Computed values

- NaTaSe₃ (R3c, no. 161): PBEsol volume of the conventional unit cell (hexagonal axes) 714.1 Å³, number of atoms in the cell 30, volume per atom 23.80 Å³
- ZrTa₂Ge₃ (P1, no. 1): r2SCAN volume of the conventional unit cell 315.4 Å³, number of atoms in the cell 18, volume per atom 17.52 Å³
- SbI3Br2Cl6 (P-1): rVV10 unit cell volume 391.3 Å³, number of atoms in the cell 12
- ordered Cd₀.₈Hg₀.₂S₀.₄Se₀.₆ (R3m, no. 160): PBEsol unit cell volume (hexagonal axes) 805.5 Å³, number of atoms in the cell 30
- Zn₂Al (C2/c, no. 15): PBEsol cell volume V (12 atoms) 182.8 Å³
- Pd2AgH2 (P-3m1): r2SCAN cell volume V 54.75 Å³, number of formula units Z 1
- In₃Ga₂AsSb₄ (R3m, no. 160): LDA volume of the conventional unit cell (hexagonal axes) 904.2 Å³, number of formula units Z 3
- TiSiC₂ (P3m1, no. 156): PET-OMat-S (machine-learned potential) unit cell volume (Z = 2) 94.90 Å³
- K₃TlBr₄ (Pm-3m, no. 221): LDA unit cell volume 260.1 Å³, number of atoms in the cell 8
- ordered In₀.₂₅Ga₀.₇₅P (Amm2, no. 38): GFN1-xTB (tight binding) unit cell volume 370.7 Å³, number of atoms in the cell 16
- MgZrF6 (Fm-3m): r2SCAN volume of the unit cell (Z = 4) 509.4 Å³, volume per atom 15.92 Å³
- NbMn2Ga (Fm-3m): r2SCAN cell volume V 239.5 Å³, number of formula units Z 4
- FrAg2CuS2 (C2/m): PET-MAD-S 1.6 (machine-learned potential) (remark: doubtful: it relaxed to a cell whose proportions differ from the given one's by over 8%) cell volume V 373.1 Å³, number of formula units Z 2
- NbWSe₄ (P-6m2, no. 187): PBE+D3(BJ) unit cell volume 122.5 Å³, number of atoms in the cell 6, volume per atom 20.41 Å³
- Co₁₆CP₁₅ (Cm, no. 8): PBEsol unit-cell volume (64 atoms) 697.0 Å³
- NaNi2O4 (Pc): r2SCAN volume of the conventional unit cell 306.6 Å³, number of formula units Z 4